DFT results

Ga2Mg (P6/mmm, no. 191) was studied in r2SCAN, where its cell volume V equals 54.15 Å³ and its number of formula units Z equals 1.
VWPd2 (Cmmm) was studied in r2SCAN, where its unit cell volume equals 116.2 Å³ and its number of atoms in the cell equals 8.
Ba2BiScO5 (Ima2) was studied in r2SCAN, where its unit cell volume (36 atoms) equals 614.9 Å³.
Within r²SCAN+rVV10, CsS3U (Pm-3m, no. 221) is found to have a cell volume V of 142.2 Å³ and a number of atoms in the cell of 5.
Within r2SCAN, B4TiV2 (Immm, no. 71) is found to have a cell volume V (Z = 2) of 122.8 Å³.
Al2BaO6Sn (P4/mmm, no. 123) was studied in PBEsol, where its volume of the unit cell (10 atoms) equals 106.6 Å³.
PbS3Sn2 (P-3m1, no. 164) was studied in r2SCAN, where its unit-cell volume (Z = 1) equals 151.5 Å³.
Within PET-OMat-S (machine-learned potential), MnZnS2 (Cm) is found to have a unit cell volume (Z = 2) of 169.4 Å³.
Within HISS, wurtz-stannite AgCd2GaSe4 is found to have a unit cell volume (Z = 2) of 426.4 Å³ and a volume per atom of 26.65 Å³.
Within rVV10, PbSe2Sn (Amm2, no. 38) is found to have a unit-cell volume of 231.9 Å³, a number of formula units Z of 2 and a volume per atom of 28.99 Å³.
Ag4NiZn3 (P4/mmm, no. 123) was studied in PBEsol, where its unit-cell volume equals 117.5 Å³ and its number of formula units Z equals 1.
Co2NbSn (Fm-3m, no. 225) was studied in MACE-MPA-0 (machine-learned potential), where its conventional cell volume (16 atoms) equals 231.3 Å³ and its volume per atom equals 14.46 Å³.
AcPd2 (Cmcm, no. 63) was studied in r2SCAN, where its volume of the unit cell equals 273.4 Å³, its number of atoms in the cell equals 12 and its volume per atom equals 22.78 Å³.
Within r2SCAN, CaHg2S5Zn2 (R3m, no. 160) is found to have a unit cell volume (hexagonal axes) of 724.0 Å³ and a number of formula units Z of 3.
Within MACE-MPA-0 (machine-learned potential), ScIrSi3 (I4mm) is found to have a volume of the unit cell (10 atoms) of 162.4 Å³.
N2OScTa (Fmm2, no. 42) was studied in SCAN, where its conventional cell volume equals 509.3 Å³ and its number of formula units Z equals 8.
α-GeSe (Pnma) was studied in rev-vdW-DF2, where its unit-cell volume equals 188.8 Å³, its number of formula units Z equals 4 and its volume per atom equals 23.59 Å³.
Within LDA, CrN4V2W (P-6m2, no. 187) is found to have a volume of the unit cell (8 atoms) of 68.79 Å³.
Within LDA, rhombohedral Sb (R-3m, no. 166) is found to have a unit cell volume (hexagonal axes) of 178.1 Å³, a number of atoms in the cell of 6 and a volume per atom of 29.68 Å³.
Within PBEsol, Ag2SSnTe2 (Cmc21, no. 36) is found to have a conventional cell volume of 697.8 Å³, a number of atoms in the cell of 24 and a volume per atom of 29.07 Å³.
Re2S2Sb (P21/m, no. 11) was studied in MACE-MPA-0 (machine-learned potential), where its cell volume V equals 185.1 Å³, its number of formula units Z equals 2 and its volume per atom equals 18.51 Å³.
SrN (C2/m) was studied in r2SCAN, where its cell volume V (Z = 8) equals 341.9 Å³.
HfS4Sn (C2/m, no. 12) was studied in HSE06+D3(BJ), where its cell volume V (Z = 2) equals 260.6 Å³.
Sb2AlP3 (I-4m2) was studied in r²SCAN+D3(BJ), where its cell volume (Z = 2) equals 297.1 Å³.